C on O's site next to Sr on Zr's site in monoclinic ZrO2 (P21/c) was studied in DFT-HSE06, where its E(0/+2) - E_VBM equals 3.25 eV, its E_CBM - E(0/+2) equals 1.96 eV, its E(−1/0) - E_VBM equals 3.28 eV, its E_CBM - E(−1/0) equals 1.93 eV, its E(−2/−1) - E_VBM equals 3.55 eV and its E_CBM - E(−2/−1) equals 1.66 eV. Fluorine incorporated on the oxygen sublattice in Ba2GaNbO6 (Fm-3m) was studied in r2SCAN with HSE06 band edges (remark: further charges may be stable), where its E(0/+1) - E_VBM equals 3.90 eV. Within DD-RSH-CAM, the scandium self-interstitial in YSc3O6 (Ia-3) is found to have an E(−1/0) - E_VBM of 6.75 eV and an E_CBM - E(−1/0) of 0.31 eV. Within DFT-HSE06, beryllium incorporated on the boron sublattice in KCa4(BO3)3 (Ama2) (site 4b, x/a = 0.25, y/b = 0.33, z/c = 0.82) is found to have an E(0/+1) - E_VBM of 0.85 eV, an E_CBM - E(0/+1) of 5.63 eV, an E(−1/0) - E_VBM of 0.87 eV and an E_CBM - E(−1/0) of 5.62 eV. Nitrogen incorporated on the selenium sublattice in ScSbSe3 (P21/m) (Wyckoff 2e, x = 0.78, y = 0.25, z = 0.51) was studied in DFT-HSE06, where its E(−1/0) - E_VBM equals 0.03 eV and its E_CBM - E(−1/0) equals 1.10 eV. Mg on Sn's site in Mg6SnO8 (Fm-3m) was studied in DFT-HSE06 (remark: further charges may be stable; The perfect crystal gains by a distortion that a defect or a carrier set off in another calculation, so it is probably unstable at 0 K, and these numbers are for the undistorted form), where its E(−2/−1) - E_VBM equals 1.68 eV and its E_CBM - E(−2/−1) equals 3.90 eV. Within r2SCAN+rVV10 with HSE06 band edges, P on Si's site in dehydroxylated pyrophyllite (Al2Si4O11) (P-1) (site 2i at 0.23 0.51 0.7) is found to have an E(−1/+1) - E_VBM of 4.50 eV and an E_CBM - E(−1/+1) of 1.62 eV. Within DFT-HSE06, the bismuth self-interstitial in SrMg2Bi2 (P-3m1) (remark: further charges may be stable) is found to have an E(+2/+3) - E_VBM of 0.22 eV, an E_CBM - E(+2/+3) of 0.91 eV, an E(+1/+2) - E_VBM of 0.34 eV, an E_CBM - E(+1/+2) of 0.78 eV, an E(−1/+1) - E_VBM of 0.74 eV and an E_CBM - E(−1/+1) of 0.39 eV. Within DD-RSH-CAM, an arsenic vacancy in luzonite-type In0.25Ga0.75As is found to have an E(0/+1) - E_VBM of 0.77 eV, an E_CBM - E(0/+1) of 0.37 eV, an E(−1/0) - E_VBM of 0.82 eV and an E_CBM - E(−1/0) of 0.32 eV. Ru on In's site in amorphous In2O3 (mean over sites) was studied in DFT-r2SCAN (remark: the same calculation in HSE06 failed its lab check; a learned potential made the glass), where its E(+2/+3) - E_VBM equals -0.03 eV, its E(+1/+2) - E_VBM equals 1.11 eV, its E(0/+1) - E_VBM equals 1.88 eV and its E(−1/+1) - E_VBM equals 2.21 eV. Iron incorporated on the zinc sublattice in ordered Cd0.125Zn0.875Se (F-43m) (at (x, y, z) = (0.0, 0.25, 0.25), Wyckoff 24g) was studied in r2SCAN with HSE06 band edges, where its E(0/+1) - E_VBM equals 0.74 eV and its E_CBM - E(0/+1) equals 1.47 eV. Within r2SCAN+rVV10 with HSE06 band edges, the cadmium self-interstitial in CaAl2Si2-type BaCd2As2 (remark: further charges may be stable) is found to have an E(+1/+2) - E_VBM of 0.75 eV and an E_CBM - E(+1/+2) of 0.23 eV. Within DD-RSH-CAM, antisite zirconium on the barium sublattice in Ba2Zr7O16 (R-3) (remark: further charges may be stable) is found to have an E(+1/+2) - E_VBM of 5.34 eV and an E_CBM - E(+1/+2) of 1.15 eV. A molybdenum vacancy in double perovskite Ba2MgMoO6 was studied in DFT-HSE06, where its E(+3/+4) - E_VBM equals 0.01 eV, its E_CBM - E(+3/+4) equals 3.45 eV, its E(−6/−2) - E_VBM equals 2.68 eV and its E_CBM - E(−6/−2) equals 0.78 eV. Within r2SCAN with HSE06 band edges, interstitial Se in ThOSe (P4/nmm) (remark: further charges may be stable) is found to have an E(0/+2) - E_VBM of 0.35 eV and an E_CBM - E(0/+2) of 1.26 eV. Antisite tellurium on the zinc sublattice in ZnTe was studied in r2SCAN+rVV10 with HSE06 band edges, where its E(+1/+2) - E_VBM equals 0.16 eV, its E_CBM - E(+1/+2) equals 2.16 eV, its E(0/+1) - E_VBM equals 0.58 eV, its E_CBM - E(0/+1) equals 1.74 eV, its E(−1/0) - E_VBM equals 1.42 eV and its E_CBM - E(−1/0) equals 0.90 eV.